Nb-Mo-Pd compound Nb3Mo2Pd in P4/mmm
functional: BLYP
electronic density of states near the Fermi level (within about 0.2 eV): 0.888 states/eV per atom